First-principles data

- Ba3Ag4Bi4 in Immm, (001) facet, half a plane of Ba termination above BaBi2: r²SCAN+rVV10 work function 2.1 eV
- TiTaRe2 in R-3m, (01-15) surface: DFT (r2SCAN) work function 4.5 eV
- Hf4C3 in C2/c, (24-1) facet: DFT (r2SCAN) work function 3.5 eV
- Ba4SiN4 in P-43n, (110) surface: r²SCAN+rVV10 work function 2.3 eV
- Y2BiO in P4/nmm, (111) facet: DFT (r2SCAN) work function 3.3 eV
- NbP in P-6m2, (10-10) surface, ending in Nb over P: DFT (r2SCAN) work function 4.1 eV
- Ag4TeSe5 in I4/m, (101) facet, Se termination above Ag and Se: DFT (r2SCAN) work function 5.2 eV
- MoSi in Pm-3m, (211) facet: DFT (r2SCAN) work function 4.2 eV
- BaCu2Sb2 in I4/mmm, (101) facet, half a plane of Ba termination above Cu, Sb and Cu: DFT (r2SCAN) work function 3.5 eV
- Ag6Cu in R-3m, (11-20) facet, 5.7 Å thick film: DFT (r2SCAN) work function 4.1 eV
- SrVN2 in P21/c, (110) facet, half a plane of V2N4 termination above SrV: DFT (r2SCAN) work function 3.0 eV
- half-Heusler ZrPdGe, (110) facet, 6.5 Å thick film: LAK work function 4.1 eV
- Pb3YBiSe3 in Pm-3m, (110) facet: r²SCAN+rVV10 work function 3.7 eV
- lanthanum chromium triantimonide in Pbcm, (110) facet, La termination above Sb, 2 Sb, Sb and LaSb: r²SCAN+rVV10 work function 4.0 eV
- Fe6AlGe in P-6m2, (11-20) surface: DFT (r2SCAN) work function 4.1 eV
- GaTi8N4 in I4/m, (110) facet, Ga termination above Ti: DFT (r2SCAN) work function 4.0 eV
- Fe2CoIr in Fm-3m, (211) facet: DFT (r2SCAN) work function 4.4 eV
- Ti4Os5Al in P4/mmm, (105) surface: DFT (r2SCAN) work function 4.8 eV
- La3Pt4 in R-3, (10-11) facet, Pt termination above La: DFT (r2SCAN) work function 3.0 eV
- MgZr3 in Pm-3n, (211) surface: DFT (r2SCAN) work function 3.6 eV
- SmRh in Pm-3m, (110) surface, 4.8 Å film: hybrid DFT (HSE06) work function 2.8 eV
- Ho5Fe18CoAs12 in P-62m, (10-10) surface: DFT (r2SCAN) work function 4.1 eV
- BaPd2InSn in P4/nmm, (112) facet: DFT (r2SCAN) work function 3.4 eV
- ZrTaC2 in P4/nmm, (101) facet, 9.1 Å thick film: DFT (r2SCAN) work function 3.9 eV
- Sc3P in Pnma, (100) facet, Sc termination above P: DFT (r2SCAN) work function 3.4 eV
- GaAlBi2 in R3m, (11-20) surface, 6.7 Å film: N12 (remark: doubtful) work function 4.1 eV
- MgSi23 in Pm-3n, (100) facet, 2 Si termination above 4 Si: DFT (r2SCAN) work function 5.0 eV
- HfZrCSi, (110) film, ~12 Å thick, indexed on the ordered crystal's axes, outermost Si replaced by Ti: hybrid DFT (HSE06) (remark: doubtful) work function 3.1 eV
- Zr5N2 in C2/c, (100) facet: DFT (r2SCAN) work function 3.0 eV
- La2Cu9In3 in Pnnm, (001) facet: DFT (r2SCAN) work function 3.9 eV
- WBe22 in Fd-3m, (100) facet, half a plane of Be termination above Be: DFT (r2SCAN) work function 4.9 eV
- SrPd2Ge2 in I4/mmm, (103) facet, Pd termination above Ge: DFT (r2SCAN) work function 3.6 eV